Crystal; Symmetry; Functional; Result
Tl3Au2Br7 (thallium gold bromide); I4/mmm, No. 139; r2SCAN+rVV10; "mean Bader charge (Tl) 0.75 e; mean Bader charge (Au) 0.42 e; mean Bader charge (Br) -0.44 e"
Ir-Sn compound Ir5Sn7; I4mm, No. 107; DFT-r2SCAN; "mean Bader charge (Ir) -1.08 e; mean Bader charge (Sn) 0.77 e"
C16H6Cl14Si2; P-1; r2SCAN+rVV10; "mean Bader charge (Si) 2.95 e; mean Bader charge (C) -0.01 e; mean Bader charge (H) 0.06 e; mean Bader charge (Cl) -0.43 e"
Sr-Ni-Zn compound Sr2NiZn6; P-3m1, No. 164; DFT-r2SCAN; "mean Bader charge (Sr) 1.30 e; mean Bader charge (Ni) -0.65 e; mean Bader charge (Zn) -0.33 e"
Zr-Ni-Rh compound Zr5Ni2Rh; I4/mcm, No. 140; DFT-r2SCAN; "mean Bader charge (Zr) 1.16 e; mean Bader charge (Ni) -1.61 e; mean Bader charge (Rh) -2.61 e"
Cs2Ni3PuF12 (cesium nickel plutonium fluoride); C2/m, No. 12; r2SCAN+U; "mean Bader charge (Cs) 0.94 e; mean Bader charge (Ni) 1.50 e; mean Bader charge (Pu) 2.76 e; mean Bader charge (F) -0.76 e"
TlIr(SO4)2; P-3, No. 147; DFT-r2SCAN; "mean Bader charge (Tl) 0.89 e; mean Bader charge (Ir) 1.67 e; mean Bader charge (S) 4.05 e; mean Bader charge (O) -1.33 e"
Ti2Pd3In2; R-3m; DFT-r2SCAN; "mean Bader charge (Ti) 1.47 e; mean Bader charge (Pd) -1.13 e; mean Bader charge (In) 0.23 e"
La-Mg-Au-Zn compound La2MgAu4Zn3; P-4m2, No. 115; DFT-r2SCAN; "mean Bader charge (La) 1.64 e; mean Bader charge (Mg) 1.51 e; mean Bader charge (Au) -1.31 e; mean Bader charge (Zn) 0.14 e"
Sc2Mn4Co3C3 (scandium manganese cobalt carbide); C2/c, No. 15; DFT-r2SCAN; "mean Bader charge (Sc) 1.64 e; mean Bader charge (Mn) 0.71 e; mean Bader charge (Co) -0.57 e; mean Bader charge (C) -1.48 e"
La-Ag-Au compound La5Ag2Au5; C2/m, No. 12; DFT-r2SCAN; "mean Bader charge (La) 1.53 e; mean Bader charge (Ag) -0.60 e; mean Bader charge (Au) -1.29 e"
LaFeC2 (lanthanum iron carbide); Cc, No. 9; DFT-r2SCAN; "mean Bader charge (La) 1.63 e; mean Bader charge (Fe) 0.39 e; mean Bader charge (C) -1.01 e"
MgGe(SO4)3; R3c, No. 161; DFT-r2SCAN; "mean Bader charge (Mg) 1.80 e; mean Bader charge (Ge) 2.71 e; mean Bader charge (S) 4.13 e; mean Bader charge (O) -1.41 e"
PdAlO2 (palladium aluminum oxide); R-3m, No. 166; DFT-r2SCAN; "mean Bader charge (Pd) 0.46 e; mean Bader charge (Al) 2.59 e; mean Bader charge (O) -1.52 e"
Ag3PTe4; Pmn21, No. 31; r2SCAN+rVV10; "mean Bader charge (Ag) 0.14 e; mean Bader charge (P) -0.19 e; mean Bader charge (Te) -0.06 e"
La-Mg-In compound La4Mg3In; R-3m, No. 166; DFT-r2SCAN; "mean Bader charge (La) 0.81 e; mean Bader charge (Mg) -0.50 e; mean Bader charge (In) -1.73 e"
La4ON3; Pm-3m, No. 221; DFT-r2SCAN; "mean Bader charge (La) 1.74 e; mean Bader charge (O) -1.46 e; mean Bader charge (N) -1.84 e"
Sc-Rh-Zn compound Sc2Rh2Zn; C2/c, No. 15; DFT-r2SCAN; "mean Bader charge (Sc) 1.57 e; mean Bader charge (Rh) -1.49 e; mean Bader charge (Zn) -0.16 e"
RbKTlCl3 (rubidium potassium thallium chloride); P21/m, No. 11; r2SCAN+rVV10; "mean Bader charge (Rb) 0.86 e; mean Bader charge (K) 0.85 e; mean Bader charge (Tl) 0.68 e; mean Bader charge (Cl) -0.80 e"
RaYCuCoO5; P4/nmm, No. 129; r2SCAN+U; "mean Bader charge (Ra) 1.62 e; mean Bader charge (Y) 2.25 e; mean Bader charge (Cu) 1.09 e; mean Bader charge (Co) 1.58 e; mean Bader charge (O) -1.31 e"
Y2In3Ge3 (yttrium indium germanide); Pmmm, No. 47; DFT-r2SCAN; "mean Bader charge (Y) 1.56 e; mean Bader charge (In) -0.21 e; mean Bader charge (Ge) -0.83 e"
C10H8F2O2; P-1, No. 2; r2SCAN+rVV10; "mean Bader charge (C) 0.31 e; mean Bader charge (H) 0.08 e; mean Bader charge (O) -1.19 e; mean Bader charge (F) -0.69 e"
Sr-In-Al compound Sr2InAl; Amm2, No. 38; DFT-r2SCAN; "mean Bader charge (Sr) 1.30 e; mean Bader charge (In) -1.57 e; mean Bader charge (Al) -1.03 e"
Sc-Ag-Zn compound Sc2AgZn16; R3m, No. 160; DFT-r2SCAN; "mean Bader charge (Sc) 1.53 e; mean Bader charge (Ag) -0.47 e; mean Bader charge (Zn) -0.16 e"